| crystal | space group | method | remark | result |
|---|---|---|---|---|
| Hf1 In1 Mg1 Pd1 | F-43m | PET-MAD-S 1.6 (machine-learned potential) | - | unit cell volume 300.2 Å³; number of formula units Z 4 |
| altaite (lead monotelluride) | - | rev-vdW-DF2 | - | unit cell volume 276.7 Å³; number of atoms in the cell 8 |
| Al1 Mg1 Zr2 | Pmmm | SevenNet-0 (machine-learned potential) | doubtful: it relaxed to a cell whose proportions differ from the given one's by over 8% | unit cell volume 82.87 Å³; number of formula units Z 1 |
| Mo1 N4 Sc3 | P2/c | r2SCAN | - | unit cell volume 174.4 Å³; number of formula units Z 2 |
| tetragonal yttrium digermanate | - | PBEsol | - | unit cell volume (Z = 4) 571.9 Å³; volume per atom 13.00 Å³ |
| Sr2ZrSnO6 | P4/mmm | PBE | - | unit cell volume (10 atoms) 141.3 Å³ |
| Cd1 Pt2 Zn1 | Pmmm | PBEsol | - | unit cell volume 61.43 Å³; number of formula units Z 1 |
| Se4 Sn1 Zr1 | P2/m | PBE+D3(BJ) | - | unit cell volume (Z = 1) 151.1 Å³; volume per atom 25.18 Å³ |
| AuGaSe2 | P-4m2 | HSE06 | - | unit cell volume (Z = 1) 98.71 Å³ |
| Au3 Ta1 | Pmmn | HISS | - | unit cell volume (8 atoms) 136.3 Å³ |
| Hf1 Mo1 N5 Ti3 | R3m | SevenNet-l3i5 (machine-learned potential) | - | unit cell volume (hexagonal axes, Z = 3) 307.2 Å³ |
| Ca2 Pd3 Si5 | Ibam | r2SCAN | - | unit cell volume 688.4 Å³; number of atoms in the cell 40 |
| Cu2 Mg1 S3 Se1 Sn1 | Cc | r2SCAN | - | unit cell volume 649.4 Å³; number of atoms in the cell 32; volume per atom 20.29 Å³ |
| Cs2CoVO5 | P21 | r2SCAN | - | unit cell volume (18 atoms) 371.2 Å³ |
| K1 O1 Tl1 | Cm | r2SCAN | - | unit cell volume 575.8 Å³; number of atoms in the cell 24; volume per atom 23.99 Å³ |
| Po1 Sn1 | F-43m | OFR2 | - | unit cell volume 370.9 Å³; number of atoms in the cell 8; volume per atom 46.36 Å³ |
| Sr2IrZn7 | P-4m2 | r2SCAN | - | unit cell volume 194.6 Å³; number of formula units Z 1 |
| potassium monoferrite | Pbca | HSEsol | - | unit cell volume (64 atoms) 972.8 Å³; volume per atom 15.20 Å³ |
| face-centered cubic palladium | - | OFR2 | - | unit cell volume (4 atoms) 58.64 Å³ |
| Ge1 Pt2 Si1 Ti2 | R3m | HSE06 | - | unit cell volume (hexagonal axes, 36 atoms) 612.8 Å³; volume per atom 17.02 Å³ |
| Ag1 In1 | P3m1 | BLYP | - | unit cell volume 98.84 Å³; number of atoms in the cell 4 |
| beryllium monosulfide | R-3m | HSE06+D3 | - | unit cell volume (hexagonal axes) 187.5 Å³; number of formula units Z 6 |
| Ge5 Pb1 Si3 Sn1 | P1 | PBEsol | - | unit cell volume (10 atoms) 243.1 Å³ |
| Co2 Fe1 Si1 | Fm-3m | CHGNet 0.3.0 (machine-learned potential) | - | unit cell volume (Z = 4) 178.2 Å³ |